First-principles data

MoZrN₂ (Pnnm) | SevenNet-l3i5 (machine-learned potential) | energy relative to the P-3m1 order with 25% unlike pairs -24.04 meV/atom